First-principles data

Calculations on Rb2Zn2AsSb (P-6m2, No. 187) with GAM yield a wavenumber of the lowest-lying optical phonon at the Brillouin zone centre (negative if imaginary) of 35.95 1/cm.

Calculations on ZrGaAl (Pmma, No. 51) with DFT-HSE06 yield a wavenumber of the lowest-lying optical phonon at the Brillouin zone centre (negative if imaginary) of 69.51 1/cm.

With DFT-r2SCAN, we obtain for PtAg3 (Pm-3m, No. 221) (+2% (111) biaxial strain) a wavenumber of the lowest-lying optical phonon at the Brillouin zone centre (negative if imaginary) of 100.3 1/cm.

With PET-OMat-S (machine-learned potential), we obtain for L12 MnPt3 (Pm-3m) (-0.8% biaxial strain in the (110) plane) a wavenumber of the lowest-lying optical phonon at the Brillouin zone centre (negative if imaginary) of 112.2 1/cm.

With DFT-r2SCAN, we obtain for CsO4Br (F-43m, No. 216) a wavenumber of the lowest-lying optical phonon at the Brillouin zone centre (negative if imaginary) of 19.76 1/cm.

With DFT-PBEsol, we obtain for TaW2Ti2 (I4/mmm, No. 139) a wavenumber of the lowest-lying optical phonon at the Brillouin zone centre (negative if imaginary) of 83.60 1/cm, a ρ_ph(300 K) in the ab plane of 31.59 micro-ohm cm, a ρ_ph(300 K) along c of 64.92 micro-ohm cm, an electron-phonon coupling constant λ of 1.140 and an electronic MFP λ_e (T = 300 K) of 2.113 nm.

Calculations on Sc6TaSbO2 (Fm-3m, No. 225) with HSE12s yield a wavenumber of the lowest-lying optical phonon at the Brillouin zone centre (negative if imaginary) of 80.01 1/cm.

Calculations on CoIr5 (P4/mmm, No. 123) with DFT-r2SCAN yield a wavenumber of the lowest-lying optical phonon at the Brillouin zone centre (negative if imaginary) of 81.22 1/cm.

Calculations on V2C (P-31m) with DFT-PBEsol yield a wavenumber of the lowest-lying optical phonon at the Brillouin zone centre (negative if imaginary) of 188.3 1/cm, a ρ_ph(300 K) in the ab plane of 38.87 micro-ohm cm, a ρ_ph(300 K) along c of 25.59 micro-ohm cm, an electron-phonon coupling constant λ of 0.256 and an electronic MFP λ_e (T = 300 K) of 5.362 nm.

Calculations on Zr2In2C (R-3m) with PET-OMAD-S (machine-learned potential) yield a wavenumber of the lowest-lying optical phonon at the Brillouin zone centre (negative if imaginary) of 45.87 1/cm.

Calculations on V2SiMoC4 (P3m1) with DFT-r2SCAN yield a wavenumber of the lowest-lying optical phonon at the Brillouin zone centre (negative if imaginary) of 89.16 1/cm.

Calculations on BaSnN2 (P4/nmm, No. 129) (fixed BaTiN2 cell) with DFT-r2SCAN yield a wavenumber of the lowest-lying optical phonon at the Brillouin zone centre (negative if imaginary) of 94.02 1/cm.

Calculations on ordered Sr0.5Ca0.5Br (R-3m, No. 166) ([1-100] axis strained uniaxially by +3%) with PET-OMat-S (machine-learned potential) yield a wavenumber of the lowest-lying optical phonon at the Brillouin zone centre (negative if imaginary) of 31.19 1/cm.

With r2SCAN+rVV10, we obtain for Sn2SSeTe2 (P3m1, No. 156) a wavenumber of the lowest-lying optical phonon at the Brillouin zone centre (negative if imaginary) of 22.18 1/cm.

With DFT-PBEsol, we obtain for LiScAuGa (F-43m, No. 216) a wavenumber of the lowest-lying optical phonon at the Brillouin zone centre (negative if imaginary) of 144.2 1/cm, an average electronic part of the relative permittivity of 20.32, an average lattice thermal conductivity at 300 K of 6.476 W/mK, a mean κ_lat of the monoisotopic crystal at T = 300 K of 6.530 W/mK, a n_avg (long-wavelength limit, mean over directions) of 4.508 and a birefringence Δn (n_e − n_o) of 0.000.

With DFT-r2SCAN, we obtain for Li3SbTe4 (I-42m, No. 121) a wavenumber of the lowest-lying optical phonon at the Brillouin zone centre (negative if imaginary) of 32.94 1/cm.

Calculations on WGa (Cmcm, No. 63) with PET-MAD-S 1.6 (machine-learned potential) yield a wavenumber of the lowest-lying optical phonon at the Brillouin zone centre (negative if imaginary) of -67.49 1/cm.

Calculations on Mo4STe7 (P3m1) (-1% uniaxial strain along [0001]) with rVV10 yield a wavenumber of the lowest-lying optical phonon at the Brillouin zone centre (negative if imaginary) of 16.15 1/cm.

Calculations on Tl3BiTe4 (I4/mmm, No. 139) with HSEsol yield a wavenumber of the lowest-lying optical phonon at the Brillouin zone centre (negative if imaginary) of 21.83 1/cm.

With optB88-vdW, we obtain for Nb2Sn (Cmmm) a wavenumber of the lowest-lying optical phonon at the Brillouin zone centre (negative if imaginary) of 63.84 1/cm.

With DFT-PBEsol, we obtain for Ni4Zn3Al (I4/mmm, No. 139) (under 7.5 GPa pressure) a wavenumber of the lowest-lying optical phonon at the Brillouin zone centre (negative if imaginary) of 174.3 1/cm.

Calculations on NbIr (P4/mmm) (-1.5% uniaxial strain along [100]) with DFT-r2SCAN yield a wavenumber of the lowest-lying optical phonon at the Brillouin zone centre (negative if imaginary) of 148.9 1/cm.

With DFT (LDA), we obtain for NbIrCo2 (P4/mmm, No. 123) a wavenumber of the lowest-lying optical phonon at the Brillouin zone centre (negative if imaginary) of 149.8 1/cm.

Calculations on ordered Hg0.75Cd0.25Se (R3m, No. 160) with Stillinger-Weber (force field) yield a wavenumber of the lowest-lying optical phonon at the Brillouin zone centre (negative if imaginary) of 33.46 1/cm.